Calculated properties

Calculations on a ruthenium-site vacancy in ruthenium diselenide (Pa-3, No. 205) with hybrid DFT (HSE06) (remark: further charges may be stable) yield a (3+/2+) charge transition level above the VBM of 0.21 eV, a (3+/2+) charge transition level below the CBM of 1.05 eV, a (2+/+) charge transition level above the VBM of 0.42 eV, a (2+/+) charge transition level below the CBM of 0.84 eV, a (+/0) charge transition level above the VBM of 0.66 eV and a (+/0) charge transition level below the CBM of 0.60 eV.
Calculations on a sodium interstitial in Ta3NaO8 (Ibam, No. 72) with r²SCAN with HSE06 band edges yield a (+/0) charge transition level above the VBM of 4.22 eV and a (+/0) charge transition level below the CBM of 0.01 eV.
Calculations on oxygen-site fluorine in scheelite-type calcium molybdenum oxide (I41/a, No. 88) with hybrid DFT (HSE06) (remark: further charges may be stable) yield a (+/0) charge transition level above the VBM of 3.46 eV and a (+/0) charge transition level below the CBM of 1.60 eV.
With DFT (r2SCAN), we obtain for silicon-site zinc in melt-quenched amorphous Si42.86N57.14 (at.%) (mean value for the sites sampled) (remark: the same calculation in HSE06 failed its lab check in oxides; a learned potential made the glass) a (0/−) charge transition level above the VBM of 0.09 eV, a (−/2−) charge transition level above the VBM of 0.65 eV and a (0/2−) charge transition level above the VBM of 0.37 eV.
With r²SCAN with HSE06 band edges, we obtain for a strontium-on-calcium antisite in WCaSr2O6 (P21/c, No. 14) (remark: further charges may be stable) a (+/0) charge transition level above the VBM of 1.03 eV and a (+/0) charge transition level below the CBM of 3.60 eV.
Calculations on a bismuth interstitial in WBi6O12 (R-3, No. 148) with r²SCAN+rVV10 with HSE06 band edges yield a (3+/+) charge transition level above the VBM of 1.94 eV, a (3+/+) charge transition level below the CBM of 1.38 eV, a (+/−) charge transition level above the VBM of 2.29 eV and a (+/−) charge transition level below the CBM of 1.03 eV.
Calculations on a hydrogen interstitial defect in InAsS3 (Pnma, No. 62) with DD-RSH-CAM yield a (+/−) charge transition level above the VBM of 1.72 eV and a (+/−) charge transition level below the CBM of 0.15 eV.
With PBE0, we obtain for lanthanum-site silicon complexed with lanthanum-site zirconium in A-type lanthanum sesquioxide (remark: the host may rearrange around Si_La–Zr_La(+3)) a (3+/2+) charge transition level above the VBM of 0.87 eV.
With r²SCAN with HSE06 band edges, we obtain for oxygen-site fluorine in Al4GeO8 (C2/m, No. 12) (Wyckoff position 4i (0.17, 0, 0.22)) a (+/−) charge transition level above the VBM of 4.99 eV and a (+/−) charge transition level below the CBM of 0.96 eV.
Calculations on a nitrogen-on-oxygen antisite in Hf2ON2 (I4/mmm, No. 139) with r²SCAN with HSE06 band edges yield a (0/−) charge transition level above the VBM of 0.87 eV and a (0/−) charge transition level below the CBM of 2.15 eV.
Calculations on La on Ca's site in SrCa5S6 (C2/m) (site 4g at 0 0.33 0) with r²SCAN with HSE06 band edges (remark: further charges may be stable) yield a (+/0) charge transition level above the VBM of 3.38 eV and a (+/0) charge transition level below the CBM of 0.05 eV.
Calculations on a magnesium-site vacancy in CdMgSi2P4 (I-4, No. 82) with r²SCAN with HSE06 band edges yield a (−/2−) charge transition level above the VBM of 0.92 eV and a (−/2−) charge transition level below the CBM of 1.19 eV.